Q: What does r²SCAN give for LaF3 (Pmmn)?
A: The shear modulus G is 31.2 GPa, the elastic modulus (E) is 82.9 GPa, the Poisson's ratio is 0.33, the density is 6.42 g/cm^3, the bulk modulus of elasticity is 49.0 GPa and the elastic anisotropy index Aᵁ is 7.5.
When LaF3 (P-3c1) is measured, the shear modulus is 46 GPa, the Young's modulus is 120 GPa, the Poisson's ratio is 0.32, the density is 5.941 g/cm³ (single crystal, 299 K) and the bulk modulus is 100 GPa.

Q: What does r²SCAN give for the (001) surface of Li4Nd3Ge4 (Immm) (ending in half a plane of Nd over NdGe2)?
A: The work function is 2.57 eV.

Q: What does r2SCAN+U give for SrCaMnGaO5 (C2)?
A: The magnetic ordering (Curie) temperature is 36 K, the mean-field ordering temperature is 88 K, the Curie-Weiss temperature θ_CW is -88 K and the spin-wave bandwidth is 11 meV.

Task: estimate the HSE06 result for ZnCN2 (R-3m) (uniaxial [1-100] strain of +2%, laterally clamped).
Answer: theoretical direct gap E_g,dir 4.672 eV

Q: What does r²SCAN give for LaMg3Ni2 intermetallic (C2/m)?
A: The hyperbolic bandwidth is 0.00 eV and the avg. Im ε_inter for λ from 800 to 2500 nm is 48.

Q: What does r²SCAN give for BaC2 (C2/m)?
A: The wavenumber of the lowest-lying optical phonon at the Brillouin zone centre (negative if imaginary) is 41.83 cm-1, the mean electronic dielectric constant ε_∞ is 3.372 and the isotropically averaged refractive index n(λ → ∞) is 1.836.

Q: What does r2SCAN+U give for SrNi2F8 (strontium nickel fluoride) (C2) (T/K = 600)?
A: The phononic part of the thermal conductivity for heat flow along the crystallographic a axis is 1.0 W/mK, the b-direction phonon thermal conductivity k_ph is 1.3 W/mK and the κ_L,c is 1.6 W/mK.

Q: What does HSE06 give for As on the Se site (As_Se) in AgAl3As2Se2 (P-4m2)?
A: The transition level ε(+1/0) measured from the VBM is 0.13 eV, the transition level ε(+1/0) measured down from the CBM is 1.93 eV, the transition level ε(0/-1) measured from the VBM is 1.05 eV and the transition level ε(0/-1) measured down from the CBM is 1.01 eV.

Task: estimate the r2SCAN+U result for CaMnTi(PO4)3 (Cc).
Answer: isochoric specific heat capacity (298 K) 0.690 kJ/(kg K)

Q: What does r2SCAN+rVV10 give for ordered K0.5Na0.5CaCl3 (R3)?
A: The ΔE(VB1–VB2) is 0.00 eV.

Task: estimate the HSE06 result for Au7Cu intermetallic (Fm-3m) (remark: without LO-TO splitting).
Answer: highest Γ-point phonon frequency 158 cm-1

Task: estimate the r²SCAN result for Ca2AlRhO5 (Cmc21).
Answer: energy above hull (E_hull) 33 meV/atom, atomisation energy per atom 5.67 eV atom⁻¹ and density 4.70 g/cm^3

Q: What does a thermal average over PBEsol's bands (fitted to HSE06's, with spin-orbit coupling) give for Ba2SnSe2S2 (Ama2)?
A: The HSE06 conductivity effective mass of electrons is 0.559 m₀ and the hole conductivity effective mass (HSE06 bands) is 1.183 m₀.

Q: What does r2SCAN+U give for MnCO3 (Pnma)?
A: The bulk modulus B_0 is 104 GPa.
As measured, MnCO3 (rhodochrosite, R-3c) has a bulk modulus of 114 GPa (300 K).

Task: estimate the HSE06 result for C6H6O4 (P21/m).
Answer: theoretical direct gap E_g^dir 5.74 eV and theoretical energy gap including spin-orbit interaction 5.74 eV

Q: What does r2SCAN+rVV10 give for Ba12RhPt5 intermetallic (C2/m)?
A: The distance between the nearest barium and rhodium atoms is 3.04 Å and the distance between the nearest barium and platinum atoms is 3.10 Å.

Q: What does r2SCAN0 give for Li2SiO3 (Cmc21) (using the r²SCAN-relaxed structure)?
A: The theoretical band gap E_g is 8.33 eV.

Q: What does GGA-PBEsol give for Co2Ag2Ir3 intermetallic (Cm) ((001) in-plane biaxial strain of +1.6%, no out-of-plane cell relaxation)?
A: The theoretical band gap E_g is 0.00 eV.

Task: estimate the PET-OMat-S (machine-learned potential) result for PdSnSb (palladium tin antimonide) (F-43m).
Answer: wavenumber of the lowest-lying optical phonon at the Brillouin zone centre (negative if imaginary) 103.3 cm-1

Task: estimate the r2SCAN+rVV10 shifted to the HSE06 gap result for C19H14Cl2O2 (P-1).
Answer: real part of the refractive index at 589 nm with the electric field 20° off the a axis 1.72, index of refraction at 589 nm for light polarized 41° from the c-axis 1.77 and real part of the refractive index at 589 nm with the electric field 49° off the b axis 2.00

Q: What does HSE06 give for substitutional Si on the As site (Si_As) in AuAsO4 (C2/c) (remark: further charges may be stable)?
A: The transition level ε(0/-1) measured from the VBM is 1.20 eV and the transition level ε(0/-1) measured down from the CBM is 2.52 eV.

Q: What does HSEsol give for In2AlSb3 (Cmc21)?
A: The theoretical band gap E_g is 0.80 eV.

Q: What does PET-MAD-S 1.6 (machine-learned potential) give for Ga3AlAs3Bi (R3m) (remark: metallic, and in good metals electrons carry most of the heat; the lattice part leaves out scattering by electrons, so may be too high)?
A: The wavenumber of the lowest-lying optical phonon at the Brillouin zone centre (negative if imaginary) is 39.74 cm-1, the lattice thermal conductivity at 300 K, averaged over x, y and z is 13.94 W/mK, the lattice thermal conductivity κ_⊥ (normal to c) at 300 K is 17.85 W/mK, the lattice contribution to the c-axis thermal conductivity at 300 K is 6.108 W/mK and the isotropic average of the lattice thermal conductivity tensor at 300 K in the absence of isotopic disorder is 14.12 W/mK.

Task: estimate the r2SCAN+rVV10 result for C7H14Br2O3 (Pmn21).
Answer: bulk modulus B_0 10 GPa

Task: estimate the r²SCAN result for MgZrNiPt (F-43m).
Answer: Bader volume averaged over Mg sites 5.4 Å^3, Bader volume averaged over Zr sites 13.3 Å^3, Bader volume averaged over Ni sites 18.2 Å^3 and Bader volume averaged over Pt sites 28.0 Å^3

Q: What does GGA-PBEsol give for ScMoSnN (scandium molybdenum tin nitride) (P63mc)?
A: The wavenumber of the lowest-lying optical phonon at the Brillouin zone centre (negative if imaginary) is 66.30 cm-1, the ρ_ph(300 K) in the ab plane is 23.27 μΩ cm, the ρ_ph(300 K) along c is 42.28 μΩ cm, the e-ph coupling constant is 0.415 and the electron mean free path (EMFP) at 300 K is 6.911 nm.

Task: estimate the r²SCAN result for C12H6N2S3 (P-1).
Answer: electronic band gap at the r2SCAN level without SOC 1.99 eV

Task: estimate the r2SCAN+rVV10 shifted to the HSE06 gap result for C8H6S2 (P21/c).
Answer: direct absorption edge (α = 1 μm⁻¹) 3.39 eV, theoretical blueshift of the absorption onset from the bandgap 0.17 eV, direct absorption edge (α = 10 μm⁻¹) 3.44 eV, linear absorption coefficient (direct transitions, 589 nm) 0.00 per μm and η_max of an ideal 0.5 μm thick solar cell (direct transitions only) 1.7 %

Task: estimate the r²SCAN result for Sc2Zn2Ge3 (scandium zinc germanide) (C2/m).
Answer: Bader volume averaged over Sc sites 11.7 Å^3, Bader volume averaged over Zn sites 15.6 Å^3 and Bader volume averaged over Ge sites 24.8 Å^3

Task: estimate the r2SCAN with HSE06 band edges result for the H interstitial (H_i) in Ca4Nb2O9 (calcium niobium oxide) (P21/c) (remark: further charges may be stable).
Answer: transition level ε(+1/-1) measured from the VBM 4.17 eV and transition level ε(+1/-1) measured down from the CBM 0.78 eV

Task: estimate the a dielectric-dependent hybrid+SOC result for the interface of KTa0.25Sb0.75O3 with YScO3, (001) orientation, at the in-plane lattice constant of YScO3.
Answer: barrier height for holes going from KTa0.25Sb0.75O3 to YScO3 -0.675 eV, theoretical energy gap of KTa0.25Sb0.75O3 3.349 eV and theoretical energy gap of YScO3 6.718 eV

Q: What does sX-LDA give for the (11-20) surface plane of NaLuSe2 (sodium lutetium selenide) (R-3m) (8.0-Å-thick slab)?
A: The theoretical direct gap E_g,dir is 2.646 eV.